Calculated properties

BaTi6O13 in P-1 | hybrid DFT (HSE06) | calculated minimum direct band gap 4.33 eV | calculated energy gap including spin-orbit interaction 4.31 eV
trigonal SrZn₂F₆ in P3̄1m | GW (G₀W₀@r²SCAN) | calculated minimum direct band gap 9.47 eV | quasiparticle residue at the top of the valence band 0.81 | quasiparticle weight at the conduction band minimum 0.88 | calculated energy gap including spin-orbit interaction 9.19 eV | calculated lowest direct bandgap including spin-orbit interaction 9.46 eV
BaGa2O4 in P6322 | hybrid DFT (HSE06) | calculated minimum direct band gap 4.81 eV | calculated energy gap including spin-orbit interaction 4.80 eV
cubic perovskite CaCoH₃ | hybrid DFT (HSE06) | calculated minimum direct band gap 3.72 eV
orthorhombic SiSb₂ in Pbam | hybrid DFT (HSE06) | calculated minimum direct band gap 0.90 eV | calculated energy gap including spin-orbit interaction 0.80 eV | calculated lowest direct bandgap including spin-orbit interaction 0.90 eV
rhombohedral Li₂Hf(OH)₆ in R3̄ | hybrid DFT (HSE06) | calculated minimum direct band gap 7.28 eV | calculated energy gap including spin-orbit interaction 7.25 eV | calculated lowest direct bandgap including spin-orbit interaction 7.25 eV
rhombohedral Sr₃AgBiO₆ in R3̄c | hybrid DFT (HSE06) | calculated minimum direct band gap 2.79 eV | calculated energy gap including spin-orbit interaction 2.57 eV | calculated lowest direct bandgap including spin-orbit interaction 2.77 eV
RbSnP2S7 in C2 | hybrid DFT (HSE06) | calculated minimum direct band gap 0.71 eV | calculated energy gap including spin-orbit interaction 0.50 eV
orthorhombic IrSbS in Pca2₁ | hybrid DFT (HSE06) | calculated minimum direct band gap 2.31 eV | calculated energy gap including spin-orbit interaction 1.76 eV
orthorhombic CaMnSnO₄ in Pmc2₁ | hybrid DFT (HSE06) | calculated minimum direct band gap 3.13 eV | density 5.40 g/cm³ | formation energy ΔE_cp relative to the most competing phases 27 meV atom⁻¹
tetragonal trizinc diphosphide | hybrid DFT (HSE06) | calculated minimum direct band gap 1.20 eV; vs measured: band gap = 1.5 eV
orthorhombic Y₂InSbO₇ in Imma | hybrid DFT (HSE06) | calculated minimum direct band gap 4.03 eV | calculated energy gap including spin-orbit interaction 4.03 eV | calculated lowest direct bandgap including spin-orbit interaction 4.03 eV; vs measured: Y2InSbO7 (pyrochlore, Fd-3m): optical gap = 2.62 eV
Ag10Ru(PO4)4F in C2 | r²SCANh | calculated minimum direct band gap 1.64 eV | density 5.98 g/cm³ | formation energy ΔE_cp relative to the most competing phases 61 meV atom⁻¹
orthorhombic barium zirconium selenide in C222₁ | hybrid DFT (HSE06) | calculated minimum direct band gap 0.13 eV | calculated energy gap including spin-orbit interaction 0.17 eV | calculated lowest direct bandgap including spin-orbit interaction 0.17 eV
P2Se in P21/m | hybrid DFT (HSE06) | calculated minimum direct band gap 0.87 eV | calculated energy gap including spin-orbit interaction 0.64 eV
orthorhombic BaZn₂Sb₂ in Pnma | GW (G₀W₀@HSE06) | calculated minimum direct band gap 0.41 eV | quasiparticle residue at the top of the valence band 0.78 | quasiparticle weight at the conduction band minimum 0.79
monoclinic C₁₆H₁₅BrN₂O₂ in Cc | hybrid DFT (HSE06) | calculated minimum direct band gap 2.13 eV | calculated energy gap including spin-orbit interaction 2.13 eV
EuAgP4O12 in P21/c | hybrid DFT (HSE06) | calculated minimum direct band gap 2.28 eV
orthorhombic LaGaSnO₅ in Pbam | hybrid DFT (HSE06) | calculated minimum direct band gap 4.57 eV
cubic BaLa₂O₄ in Fd3̄m | hybrid DFT (HSE06) | calculated minimum direct band gap 4.84 eV
monoclinic K₂UI₄Br₂ in C2/m | hybrid DFT (HSE06) | calculated minimum direct band gap 2.73 eV
rhombohedral TlLaTe₂ in R3̄m | hybrid DFT (HSE06) | calculated minimum direct band gap 2.18 eV | calculated energy gap including spin-orbit interaction 1.23 eV
triclinic Mn₃Cr₂Sn(PO₄)₆ in P1 | hybrid DFT (HSE06) | calculated minimum direct band gap 1.47 eV
monoclinic SnNbF₇ in P2₁/m | GW (G₀W₀@r²SCAN) | calculated minimum direct band gap 6.12 eV | quasiparticle residue at the top of the valence band 0.80 | quasiparticle weight at the conduction band minimum 0.79 | calculated energy gap including spin-orbit interaction 6.03 eV | calculated lowest direct bandgap including spin-orbit interaction 6.11 eV